Compound  Symmetry  Method  Unit cell volume [Å³]  Number of formula units Z
CaLiAs  P-6m2  r2SCAN meta-GGA  64.34  1
zinc-blende indium monophosphide  -  r2SCAN+rVV10  203.9  4